Calculated properties

Within LDA, Sr2RuN2 [I4/mmm] is found to have a cell volume of 180.0 Å³ and a number of atoms in the cell of 10.

NaZnHBr2 [Pmmm] was studied in PBEsol, where its unit cell volume equals 97.05 Å³ and its number of formula units Z equals 1.

LiBF4 [R-3] was studied in r2SCAN+rVV10, where its volume of the unit cell (hexagonal axes) equals 469.1 Å³ and its number of atoms in the cell equals 36.

anti-K2NiF4-type Ca4Sb2O was studied in PBE+D3(BJ), where its unit cell volume equals 350.6 Å³, its number of atoms in the cell equals 14 and its volume per atom equals 25.04 Å³.